ScInTe2 (P-3m1); r2SCAN+rVV10; unit-cell volume: 122.9 Å³; number of formula units Z: 1; volume per atom: 30.72 Å³
Hf1 N4 Zr3 (#44); GGA-PBEsol; unit cell volume: 187.1 Å³; number of formula units Z: 2
Rh4GeSb3 (Pm); r²SCAN; volume of the unit cell: 142.1 Å³; number of formula units Z: 1
Cr1 Pd2 V5 (#115); GGA-PBEsol; conventional cell volume (Z = 1): 105.9 Å³
BaSrCa2Zn4Si4 (C2/m); PET-MAD-S 1.6 (machine-learned potential); unit-cell volume: 555.6 Å³; number of formula units Z: 2; volume per atom: 23.15 Å³
westerveldite (FeAs); GGA-PBE; volume of the conventional unit cell (8 atoms): 108.2 Å³; volume per atom: 13.53 Å³
SrIr2O6 (Pnma); r²SCAN; unit cell volume: 447.1 Å³; number of formula units Z: 4
Mg6 Pd2 Zn1 (#164); HISS; unit-cell volume (9 atoms): 162.4 Å³; volume per atom: 18.04 Å³